{"formula": "ScCoP", "sg": "Pnma", "case": "(010) surface, 3.7 Å film", "xc": "DFT-PBEsol", "surface energy [J/m²]": 2.13}
{"formula": "ScAsS", "sg": "P4/nmm", "xc": "DFT-r2SCAN", "mean Bader basin volume (Sc) [Å³]": 10.4, "mean Bader basin volume (As) [Å³]": 20.6, "mean Bader basin volume (S) [Å³]": 23.5}
{"formula": "Ba2NiTeO6", "sg": "R-3m", "xc": "r2SCAN+U and HSE06", "remark": "has imaginary modes", "highest polar longitudinal frequency [cm-1]": 752}
{"formula": "Mg2UMoO6", "sg": "R3", "xc": "r2SCAN+U shifted to the HSE06 gap", "calculated onset above band gap [eV]": 0.09, "onset of direct absorption at 10 per μm [eV]": 2.80, "direct absorption at 589 nm [per μm]": 0.00, "efficiency of an ideal solar cell 0.5 μm thick by direct absorption [%]": 9.0}